Computed values

Pt<sub>3</sub>NiZn (Cmcm), FM state / r2SCAN meta-GGA / DOS within ~0.2 eV of E<sub>F</sub>: 0.573 states/eV per atom / degree of spin polarisation around E<sub>F</sub>: -39.46 % / maximum spin magnetic moment on a single atom: 0.976 Bohr magnetons
Rb<sub>3</sub>LaF<sub>6</sub> (C2/m) / HSE06 hybrid DFT / calculated band gap: 7.80 eV
Ca<sub>2</sub>As (Fm-3m) / r²SCAN+rVV10 / N(E<sub>F</sub>): 0.39 per eV per atom
C<sub>12</sub>H<sub>12</sub>CdCl<sub>2</sub>N<sub>2</sub>O<sub>2</sub> (P-1), H vacancy, 2i site, fractional coordinates 0.08, 0.91, 0.7, in equilibrium with the competing phases the host would decompose into / r²SCAN+rVV10 with HSE06 band edges / formation energy (E<sub>F</sub> = E<sub>g</sub>/2): 2.09 eV
ordered Sr<sub>0.5</sub>Ca<sub>0.5</sub>P (P-62m) / strained cells' levels (r²SCAN, without spin-orbit coupling) / conduction-band deformation potential: 3.6 eV
Sr2GaSi3 (Fmmm) / r2SCAN meta-GGA / average QTAIM atomic volume of Sr: 19.7 Å3 / average QTAIM atomic volume of Ga: 23.5 Å3 / average QTAIM atomic volume of Si: 25.3 Å3
ScPt<sub>7</sub>Ge<sub>2</sub> (I4/mmm) / r2SCAN meta-GGA / real part of the dielectric constant at a wavelength of 633 nm: 6.2 / absorptive part ε<sub>2</sub> of the complex permittivity for 633 nm light: 30
Sn(100) on Y2Si2O7(110) (thortveitite structure) / r²SCAN+rVV10 / interface spacing: 2.45 Å